DFT results

Task: estimate the r2SCAN result for Mg₉Ag₆Sb₈ (space group F4̄3m, No. 216).
Answer: computed band gap 0.70 eV

Task: estimate the HSE06 result for C₁₀H₁₄Cl₆N₄Sn (space group P1̄, No. 2).
Answer: computed band gap 3.48 eV

Task: estimate the HSE06 result for YScGaN₃ (space group Imm2, No. 44) (at 10 GPa).
Answer: computed band gap 1.95 eV

Q: What does HSE06 give for LaSc₂In₃N₆ (space group P3m1, No. 156)?
A: The computed band gap is 1.58 eV.

Q: What does HSE06 give for Mg₅CdZn₂O₈ (space group P4/mmm, No. 123)?
A: The computed band gap is 2.44 eV.

Experimentally, AgInS2 (I-42d) has a band gap of 1.9 eV (chalcopyrite, 298 K, low-temperature form).
Task: estimate the AM05 result for chalcopyrite AgInS2 (space group I-42d).
Answer: computed band gap 0.57 eV

Task: estimate the r2SCAN result for SrCu₄Ag (space group F4̄3m, No. 216).
Answer: computed band gap 0.00 eV

As measured, Zr3Ge (tP32 (Ti3P), P42/n) has a band gap of 0 eV (a metal, no gap).
Task: estimate the r2SCAN result for Zr₃Ge (space group I4̄, No. 82).
Answer: computed band gap 0.00 eV

Task: estimate the HSE06 result for Ba3LaBiS6 (space group R-3c).
Answer: computed band gap 2.80 eV

Task: estimate the optB88-vdW+U result for C4Cl3CoO4Pb (space group R3).
Answer: computed band gap 2.22 eV

Q: What does HSE06 give for Rb₃YbV₂O₈ (space group P3̄m1, No. 164)?
A: The computed band gap is 4.74 eV.

Q: What does HSE06 give for In₂Al₃As₂Sb₃ (space group R3m, No. 160) (-1.5% biaxial strain in the (0001) plane)?
A: The computed band gap is 1.01 eV.

Task: estimate the HSE06 result for RbNa₂I₃ (space group Immm, No. 71).
Answer: computed band gap 4.43 eV

Task: estimate the r2SCAN result for LaMgIr₂Ge₂ (space group P3̄m1, No. 164).
Answer: computed band gap 0.00 eV

Task: estimate the r2SCAN+U result for Rb₃PuO₄(OH)₂·3H₂O (space group C2/c, No. 15).
Answer: computed band gap 2.63 eV

Task: estimate the LDA result for NiZrO₃ (space group R3̄, No. 148) (+1.5% biaxial strain in the (10-10) plane).
Answer: computed band gap 0.66 eV